Simulation summary

H$_{6}$K$_{4}$Mg (P4/mnc); hybrid DFT (HSE06); calculated smallest valence-to-conduction band separation at the same k-point: 3.71 eV; calculated SOC-corrected band gap: 3.39 eV
FePS$_{3}$ (C2/m); r²SCAN+rVV10 shifted to the HSE06 gap; static refractive index n(0): 2.54; ε$_{∞}$: 6.43; real refractive index (589 nm): 2.73; long-wavelength birefringence: 0.582; Δn(589 nm): 0.840; Abbe number: 6.2
PbSn$_{3}$Te$_{4}$ (Pm$\bar{3}$m), p-type transport; r²SCAN+SOC (remark: The undoped crystal's own electrons and holes change the coefficient by 10 μV/K or more up to 10¹⁹ per cm³ at 300 K, up to 10¹⁹ at 600 K and up to 10²⁰ at 900 K, and the second set's often at heavier doping and lower temperature too. Those values hang on the overlap, and on giving electrons and holes the same relaxation time. r2SCAN can close a real gap. HSE06 gives these bands no gap); thermopower at 600 K for a doping level of 1e+18 cm⁻³: 62 μV/K; thermopower at 600 K for a doping level of 1e+19 cm⁻³: 94 μV/K; thermopower at 600 K for a doping level of 1e+20 cm⁻³: 162 μV/K; thermopower at 600 K for a doping level of 1e+21 cm⁻³: 68 μV/K
AgAu2Zn8 (Immm); DFT (r2SCAN); electron occupation of the 4d subshell per silver atom: 9.8; silver 4d band centre (filled states only, Fermi level at zero): -5.78 eV; electron occupation of the 5d subshell per gold atom: 9.8; gold 5d band centre (filled states only, Fermi level at zero): -5.52 eV; electron occupation of the 3d subshell per zinc atom: 10; zinc 3d band centre (filled states only, Fermi level at zero): -7.86 eV
LaO$_{9}$V$_{3}$ (C222$_{1}$); hybrid DFT (HSE06); ε$_{∞}$: 3.46; refr. index: 1.86; birefringence magnitude: 0.119; sub-bandgap reflectance: 0.090; electronic part of the polarisability (α$_{el}$): 22.6 Å³ per formula unit
Cs$_{2}$FeO$_{4}$ (Pnma); r²SCAN+U; valence band edge splitting ΔE$_{v}$ between spin channels: 0.56 eV; opposite-spin CBM relative to the overall CBM: 0.22 eV
Ag$_{3}$S$_{4}$Ta (P$\bar{4}$3m), S vacancy (V$_{S}$); r²SCAN+rVV10 with HSE06 band edges; 0–0 transition energy for hole capture starting from charge state -1: 2.56 eV; Franck–Condon shift for hole capture at charge -1: 0.24 eV; mean phonon energy ħω for hole capture at q = -1: 26 meV; emission peak energy for radiative hole capture in charge state -1: 2.32 eV; emission linewidth at room temperature for hole capture by the -1 charge state: 0.28 eV
C11H22N2S4 (P21); r²SCAN+rVV10; CBM effective mass: 3.50 m_e
GeOSe (C2); r²SCAN+rVV10; E$_{form}$: -0.96 eV atom⁻¹
Cd$_{2}$SSe (P3m1), Cr at the Cd position (Cr$_{Cd}$), Wyckoff position 1b at (1/3, 2/3, 0.48); r²SCAN+rVV10 with HSE06 band edges; emission linewidth at room temperature for hole capture by the 0 charge state: 0.30 eV
Ca$_{3}$O$_{9}$Tl$_{4}$ (Cm); r²SCAN0; E$_{form}$: -1.66 eV atom⁻¹
AuCaGe$_{2}$Zn (I$\bar{4}$m2); DFT (r2SCAN); spectral reflectance R(λ) at 450 nm: 52 %; spectral reflectance R(λ) at 550 nm: 46 %; spectral reflectance R(λ) at 633 nm: 44 %; spectral reflectance R(λ) at 650 nm: 44 %
Zr5Ru (C2/m); PET-OMat-S (machine-learned potential); E$_{form}$: -0.19 eV atom⁻¹
CdHgMgSe$_{4}$Zn (I$\bar{4}$); DFT (r2SCAN); calculated band-gap energy: 1.20 eV
Ba$_{3}$Hf$_{2}$MnO$_{9}$ (P$\bar{3}$m1); hybrid DFT (HSE06); a-axis lattice constant: 5.752 Å; c-axis length: 7.053 Å
CrPS (P2$_{1}$3); DFT (r2SCAN); volume per atom: 16.4 Å3/atom
MgNiO$_{9}$Ti$_{3}$Zn (P3); r²SCAN+U shifted to the HSE06 gap; static refractive index n(0): 2.16; ε$_{∞}$: 4.68; real refractive index (589 nm): 2.23; long-wavelength birefringence: 0.139; Δn(589 nm): 0.155; Abbe number: 25
MgAg2MoSe4 (I-4); HSE12s (remark: not the ground state; without LO-TO splitting); highest optical phonon frequency at Γ: 276 cm⁻¹
spinel MoNa$_{2}$O$_{4}$; DFT (PBEsol); a-axis lattice constant: 9.095 Å; vs experiment: a = 9.108 Å (spinel, 298 K)
BaGeSi$_{2}$Zn (I$\bar{4}$m2); DFT (r2SCAN); E$_{form}$: -0.22 eV atom⁻¹
Mg6SnAl (P4/mmm), +1.5% biaxial strain in the (100) plane; hybrid DFT (HSE06); D(E) averaged from about 0.2 eV below to about 0.2 eV above E$_{F}$: 0.350 states/eV per atom
As$_{2}$CoRuSr (I$\bar{4}$m2); DFT (LDA); volume per atom: 18.0 Å3/atom
BaLaAuSeS2 (Cmcm), Ba vacancy; r²SCAN+rVV10 with HSE06 band edges; (1−/2−) thermodynamic transition level above the valence band edge: 0.39 eV; (1−/2−) thermodynamic transition level below the conduction band edge: 2.04 eV
Pt4ZnAl3 (I4/mmm); DFT (r2SCAN); ε″ (interband, 3 eV): 12; ε″ (interband, 5 eV): 6.0